First-principles data

Calculations on fluorite-type platinum dialuminide (Fm-3m, cubic) with LAK yield a volume of the unit cell of 207.8 Å³, a number of atoms in the cell of 12 and a volume per atom of 17.31 Å³.

Calculations on platinum with GFN1-xTB (tight binding) yield a cell volume V (4 atoms) of 69.12 Å³ and a volume per atom of 17.28 Å³.

Calculations on intermetallic MgCuAl (Imma, orthorhombic) with DFT (r2SCAN) yield a volume of the conventional unit cell (12 atoms) of 186.7 Å³.

Calculations on GeSe2O6 (P21/c, monoclinic) with SevenNet-l3i5 (machine-learned potential) yield a unit-cell volume (Z = 2) of 252.6 Å³ and a volume per atom of 14.03 Å³.

With r2SCAN+D3(BJ), we obtain for Hf2SnS4Se2 (P3m1, trigonal) a unit cell volume (9 atoms) of 211.4 Å³ and a volume per atom of 23.49 Å³.

Calculations on intermetallic ZrAuGa (P63/mmc, hexagonal) with DFT-PBEsol yield a cell volume V (Z = 2) of 106.3 Å³.

With DFT (r2SCAN), we obtain for intermetallic Ru2CuAl3 (P4/mmm, tetragonal) a volume of the unit cell (6 atoms) of 79.17 Å³.

Calculations on neodymium manganese germanide (NdMn6Ge6) (Amm2, orthorhombic) with DFT (r2SCAN) yield a unit-cell volume (26 atoms) of 420.9 Å³.

Calculations on AuTeCl7 (P-1, triclinic) with r2SCAN+rVV10 yield a cell volume of 500.2 Å³, a number of formula units Z of 2 and a volume per atom of 27.79 Å³.

With r2SCAN+rVV10, we obtain for thallium cerium thulium selenide (Tl2CeTmSe4) (P2/m, monoclinic) a cell volume of 234.6 Å³ and a number of atoms in the cell of 8.

Calculations on Ag4ScGaB2S8 (C2, monoclinic) with MACE-MPA-0 (machine-learned potential) yield a unit cell volume of 635.9 Å³ and a number of formula units Z of 2.

Calculations on β-LiAg (Pm-3m, cubic) with PET-OMat-S (machine-learned potential) yield a unit cell volume (2 atoms) of 32.20 Å³.